monoclinic Er₄OsBr₄ (C2/c) / r2SCAN+rVV10 shifted to the HSE06 gap / long-wavelength index of refraction: 2.85 / high-frequency relative permittivity: 8.11 / n at 589 nm: 3.35 / long-wavelength Δn: 0.075 / 589 nm birefringence: 0.429 / threshold energy for direct absorption of 1 per micrometer: 1.54 eV
Ba8FeNb6O24 (C2/m) / r2SCAN+U shifted to the HSE06 gap / long-wavelength index of refraction: 2.20 / high-frequency relative permittivity: 4.83 / n at 589 nm: 2.31 / long-wavelength Δn: 0.072 / 589 nm birefringence: 0.074 / threshold energy for direct absorption of 1 per micrometer: 2.28 eV